Simulation summary

Na3CoO2 (P42/mnm, tetragonal) by SevenNet-0 (machine-learned potential) => volume of the unit cell 417.8 Å³, number of atoms in the cell 24
Y6ScS8 (Fm-3m, cubic) by DFT (r2SCAN) => volume of the unit cell 1324 Å³, number of atoms in the cell 60, volume per atom 22.06 Å³
Ba8MgNi7F32 (P1, triclinic) by r2SCAN+U => volume of the unit cell 699.4 Å³, number of atoms in the cell 48
Hf2O3Se (P21/m, monoclinic) by r2SCAN+rVV10 => volume of the unit cell (Z = 12) 1032 Å³